| Formula | Symmetry | Method | Result |
|---|---|---|---|
| La3InAl8 | R3m, rhombohedral | r2SCAN meta-GGA | energy above hull 113 meV/atom; cohesive energy 3.96 eV/atom; states at Fermi level 0.63 per eV per atom; unenhanced Sommerfeld coefficient 17.9 mJ/(mol K²); density 4.73 g/cm³ |
| Pt2VGe | Pmma, orthorhombic | r2SCAN meta-GGA | energy above hull 61 meV/atom; cohesive energy 5.49 eV/atom; states at Fermi level 0.53 per eV per atom; unenhanced Sommerfeld coefficient 5.04 mJ/(mol K²); density 13.82 g/cm³; formation energy with spin-orbit coupling -0.493 eV/atom |